Computed values

r²SCAN predicts that ZnTi2Te4 (space group C2/m) has an E_form of -0.68 eV per atom. HSE06 + spin-orbit coupling gives the InGaAs (In content 37.5%)/InAlAs (In content 31.25%) heterojunction, (001) orientation, at the in-plane lattice constant of In0.375Al0.625As an electron barrier from the first layer into the second layer of 0.763 eV, a hole barrier from the first layer into the second layer of 0.345 eV, a calculated energy gap of the first layer of 0.726 eV and a calculated energy gap of the second layer of 1.83 eV. r²SCAN predicts that Ca8CuGa2 (space group C2/m) has a Ca 3d PDOS at EF (states/eV/Ca atom) of 0.48, a Cu 3d PDOS at EF (states/eV/Cu atom) of 0.039, a Ga 4s PDOS at EF (states/eV/Ga atom) of 0.010 and a Ga 4p PDOS at EF (states/eV/Ga atom) of 0.65. r²SCAN+rVV10 gives Ge3F8 (space group P21/c) a root-mean-square displacement of Ge along one axis at 298 K of 0.117 Å and a root-mean-square displacement of F along one axis at 298 K of 0.132 Å. r²SCAN with HSE06 band edges predicts that antisite strontium on the zinc sublattice in SrZnAsF (space group P4/nmm) (in the growth environment that most promotes this defect) has a formation energy with the Fermi level at midgap of 2.26 eV. r²SCAN predicts that ScMn3Rh4 (space group Im-3m) has a mean Bader effective charge QB of Sc of 1.57 e, a mean Bader effective charge QB of Mn of 0.76 e and a mean Bader effective charge QB of Rh of -0.96 e. r²SCAN predicts that Zr3Au2Ga4 (space group C2/m) has a stiffness matrix element C11 of 224 GPa, a stiffness matrix element C12 of 104 GPa, a stiffness matrix element C13 of 72.6 GPa, a stiffness matrix element C22 of 231 GPa, a stiffness matrix element C23 of 96.9 GPa and a stiffness matrix element C33 of 211 GPa. r²SCAN predicts that CaTaPd6 (space group P4/mmm) (remark: metallic, and in good metals electrons carry most of the heat) has a bulk modulus divided by modulus of rigidity of 2.10, a longitudinal wave velocity of 4.69 km/s, a shear sound velocity of 2.53 km/s, a mean sound speed of 2.83 km/s, a Debye characteristic temperature of 333 K and a minimum lattice thermal conductivity κ_min of 0.85 W/mK.